Simulation summary

crystal	symmetry	method	result
Rb2PuSnSe4	P2/m	r2SCAN+rVV10	minimum plutonium–selenium bond distance d_min 2.83 Å; minimum tin–selenium bond distance d_min 2.95 Å; minimum rubidium–selenium bond distance d_min 3.39 Å
Y3PdAg2In3	P-62m	r2SCAN meta-GGA	minimum palladium–indium bond distance d_min 2.79 Å; minimum silver–indium bond distance d_min 2.92 Å; minimum yttrium–silver bond distance d_min 3.07 Å
Y2Ga7	P-3m1	r2SCAN meta-GGA	dNN(Ga–Ga) 2.63 Å; minimum yttrium–gallium bond distance d_min 3.11 Å
HgIn5Br6	C2/m	r2SCAN+rVV10	minimum indium–bromine bond distance d_min 2.90 Å; minimum mercury–indium bond distance d_min 3.48 Å
AgAlP2S6	Fdd2	r2SCAN meta-GGA	minimum phosphorus–sulfur bond distance d_min 2.02 Å; minimum aluminum–sulfur bond distance d_min 2.41 Å; minimum silver–sulfur bond distance d_min 2.78 Å
YIr2Zn4	P42/mnm	r2SCAN meta-GGA	minimum iridium–zinc bond distance d_min 2.55 Å; minimum yttrium–iridium bond distance d_min 3.04 Å
Pt3AgZn2	P4/mmm	r2SCAN meta-GGA	minimum platinum–zinc bond distance d_min 2.62 Å; dNN(Ag–Ag) 2.85 Å
HfNiPdGa	F-43m	r2SCAN meta-GGA	minimum hafnium–nickel bond distance d_min 2.69 Å; minimum hafnium–palladium bond distance d_min 2.69 Å; minimum nickel–gallium bond distance d_min 2.69 Å